Computed values

* ordered Cd0.5Zn0.5S(110) surface (Pmc21), outermost layer CdZnS2, subsurface CdZnS2, from the bulk band edges: HSE surface ionisation energy 6.66 eV
* MgGeO3, (110) film, about 8 Å thick: r²SCAN ionisation energy 6.56 eV
* ScInS2(0001) surface (R-3m), outermost layer a half layer of In, subsurface S, from the bulk band edges: HSE surface ionisation energy 4.26 eV
* AsPO5 (P212121), (010) surface, ending in O over O and As, from the bulk band edges: HSE surface ionisation energy 11.10 eV
* CaB2C2 (I4/mcm), (103) surface, ending in BC over Ca, from the bulk band edges: HSE surface ionisation energy 4.01 eV
* In4As3P (P-43m), (110) surface, ending in In2AsP over In2As2, from the bulk band edges: r2SCAN+rVV10 surface ionisation energy 5.16 eV
* Tl4Si5O12(11-1) surface (C2/c), outermost layer O, subsurface O and 2 O, from the bulk band edges: r²SCAN surface ionisation energy 5.76 eV
* chalcopyrite ZnGeSb2 (I-42d), (110) surface, ending in ZnGeSb2 over ZnGeSb2, from the bulk band edges: HSE surface ionisation energy 4.76 eV